First-principles data

According to r2SCAN+rVV10, NaBiTiO4 (space group P2_1/c) has an electron DOS mass of 3.19 mₑ, a valence-band DOS effective mass of 9.91 mₑ, a closest approach in energy of the next band to the lowest conduction band in the vicinity of the CBM of 0.00 eV, a m*e along the lightest axis of 0.84 mₑ, an absolute CBM offset between spin channels of 0.00 eV and a CB to CB+1 separation ΔE at the CBM k-point of 0.00 eV.

At the r2SCAN+rVV10 level, LiPrO2 (space group P2_1/c) shows an electron DOS mass of 1.83 mₑ, a valence-band DOS effective mass of 2.48 mₑ, a closest approach in energy of the next band to the lowest conduction band in the vicinity of the CBM of 0.35 eV, a m*e along the lightest axis of 0.70 mₑ, an effective electron mass mn* in the direction of largest mass of 5.94 mₑ and an absolute CBM offset between spin channels of 0.00 eV.